Simulation summary

r2SCAN+U+rVV10 predicts that orthorhombic francium manganese fluoride (Fr2MnF5) (space group Cmc21) has a formation energy of -2.95 eV per atom.
r²SCAN gives hexagonal zirconium manganese arsenide (ZrMnAs) (space group P-62m) a current spin polarization of 0.0 %, a ħω_p (minimum over directions) of 2.10 eV, a free-carrier plasma frequency along the direction where it is highest of 2.22 eV, a ρλ of 27.9 10⁻¹⁶ Ω m², a resistivity–mean free path product along the most favorable axis of 27.5 10⁻¹⁶ Ω m² and a (ρλ)_max (worst axis) of 28.2 10⁻¹⁶ Ω m².